Simulation summary

| formula | symmetry | method | result |
|---|---|---|---|
| Na₄TeO₅ | #79 | r2SCAN | unit cell volume 252.8 Å³; number of atoms in the cell 20; volume per atom 12.64 Å³ |
| ordered Sr₀.₂Ca₀.₈O | #12 | r2SCANh | unit cell volume 288.0 Å³; number of atoms in the cell 20 |
| La₂C | #164 | r2SCAN+rVV10 | unit cell volume (3 atoms) 81.78 Å³ |
| MgCoSb | #216 | r2SCAN | unit cell volume (Z = 4) 216.4 Å³ |
| LaYSc₂O₆ | #121 | SevenNet-l3i5 (machine-learned potential) | unit cell volume (20 atoms) 260.9 Å³ |
| Sr₅Ge₅Si₂ | #12 | r2SCAN | unit cell volume 641.8 Å³; number of formula units Z 2 |
| MgRh2NiC | P4/mmm | r2SCAN | unit cell volume 61.56 Å³; number of formula units Z 1; volume per atom 12.31 Å³ |
| K2W3Mo3Te6 | P-6 | r2SCAN+rVV10 | unit cell volume 370.7 Å³; number of formula units Z 1 |